Ti2Nb2V3Zn5 (P-6m2) by GGA-PBEsol => calculated band-gap energy 0.0 eV
CsTbP4O12 (P2_1) by HSE06 (remark: 4f levels left out) => calculated band-gap energy 7.2 eV
Nb3C (Cmcm), on the lattice of V3C by HSE06 => calculated band-gap energy 0.0 eV
KRuF6 (P312) by HSE06 => calculated band-gap energy 3.8 eV
Hg2CdF6 (Cmce) by HSE06 => calculated band-gap energy 3.4 eV
BaAg4In2Al (R-3m) by r²SCAN => calculated band-gap energy 0.0 eV
Bi4Te3Se3 (R3m) by HSE06 => calculated band-gap energy 0.6 eV
Nb6AlBi (P4/mmm) by r²SCAN => calculated band-gap energy 0.0 eV